First-principles data

With DFT-r2SCAN, we obtain for Rb2Pb(SeO4)2 in R-3m an energy separation between the two highest valence bands of 0.41 eV. Calculations on PdSe₂O₅ in C2/c with r2SCAN+rVV10 yield an energy separation between the two highest valence bands of 0.27 eV. With r2SCAN+rVV10, we obtain for Ba2MgHfSe5 in Cmc21 an energy separation between the two highest valence bands of 0.03 eV. With DFT-r2SCAN, we obtain for LiBaCoH6 in P312 an energy separation between the two highest valence bands of 0.00 eV.